DFT results

We ran r²SCAN on Ni2Mg5La [Immm, orthorhombic] and found that its bare conduction-electron plasma energy Ep is 4.68 eV, its lowest unscreened intraband plasma energy over electric-field directions is 4.22 eV, its lowest plasmon energy is 11.68 eV, its LSPR quality factor −ε′/ε″ (λ = 633 nm) is 0.49, its αs (opaque sample) is 29 % and its visible transmittance T_vis at a film thickness of 10 nm is 24 %.

When Fm-3m Pt(100) on F-43m CdSe(110), fit 2 is calculated with r2SCAN+rVV10 (remark: this method failed a lab check: work of separation), the ideal work of separation (W_sep) is 2.06 J/m2.

When Au2Ge2Bi [I4/mmm] is calculated with r²SCAN, the main component Vzz of the EFG tensor at Ge is -1.89 ×10²¹ V/m², the η of the EFG at Ge is 0.00, the size of the Ge NMR quadrupolar coupling CQ is 8.94 MHz, the highest nuclear quadrupole resonance frequency of germanium is 1.49 MHz, the main component Vzz of the EFG tensor at Bi is -25.4 ×10²¹ V/m² and the η of the EFG at Bi is 0.00.

We ran DD-RSH-CAM on arsenic-site vanadium in CdCsAsSe3 [P21/c, monoclinic] and found that its ε(−/2−) − Ev is 2.58 eV, its Ec − ε(−/2−) is 0.90 eV, its ε(2−/3−) − Ev is 2.92 eV and its Ec − ε(2−/3−) is 0.56 eV.

When the (101) surface of Cu3AlSe4 [I-42m] (ending in Cu over Se, Cu, Se and Al and, on the other side, ending in Se over Cu, Se and Al) is calculated with r²SCAN, the surface energy averaged over both terminations is 0.55 J/m2 and the mean tensile surface stress averaged over in-plane directions is 0.4 N/m.

When Rb2CrCl5·H2O [Pnma, orthorhombic] is calculated with r2SCAN+U and HSE06, the static εr is 5.

When CoMn3Hf2 [R-3m, rhombohedral] is calculated with r²SCAN, the abs(m_spin) on Hf (SOC) is 0.69 μ_B, the abs(m_spin) on Mn (SOC) is 3.04 μ_B, the abs(m_spin) on Co (SOC) is 1.42 μ_B and the net spin magnetic moment including spin–orbit interaction is 8.09 μB per formula unit.

When 2H-tin(IV) sulfide [P-3m1, trigonal] is calculated with r2SCAN with spin–orbit coupling, the intrinsic S at 900 K is -506 μV/K.

When Ag2CsI2Br [Cmcm, orthorhombic] is calculated with SevenNet-l3i5 (machine-learned potential), the Debye characteristic temperature from elastic data is 83.03 K.

We ran r²SCAN on Nb4Mo2Al3C3 [C2/c] and found that its per-atom electron population of the occupied Nb(4d) states is 4.1, its occupied Nb 4d band center relative to the Fermi level is -3.32 eV, its per-atom electron population of the occupied Mo(4d) states is 5.2, its occupied Mo 4d band center relative to the Fermi level is -3.29 eV, its per-atom electron population of the occupied Al(3p) states is 2.1 and its occupied Al 3p band center relative to the Fermi level is -3.27 eV.

We ran HSE06 on the O 1s core level of LiTaO3 [Pnma] and found that its EB measured from E_VBM is 526.84 eV.

We ran r²SCAN on Fe5YB2 [P4/mmm, tetragonal] and found that its G is 69 GPa and its elastic modulus is 177 GPa.

We ran r2SCAN+rVV10 on SnNaN [P63mc, hexagonal] (remark: without LO-TO splitting) and found that its highest phonon wavenumber at q = 0 (without LO–TO splitting) is 543 1/cm.

We ran r2SCAN+rVV10 on GeO2(101) [P42/mnm] deposited on Ca2SnO4(111) [Pbam] and found that its ideal work of separation (W_sep) is 1.41 J/m2, its closest atomic contact across the interface is 1.88 Å and its interface dipole potential step ΔV is 2.48 eV.

When Nb5N6(10-10) [P63/mcm] deposited on SrMoO4(001) [I41/a] is calculated with r2SCAN+rVV10 (remark: this method failed a lab check: work of separation), the ideal work of separation (W_sep) is 1.96 J/m2.

When the Ru3Hf2Sb2(01-15) surface [R3m, rhombohedral] (Sb-terminated, with Ru and Hf beneath, from the bulk band edges) is calculated with HSE06, the surface IP is 4.0 eV.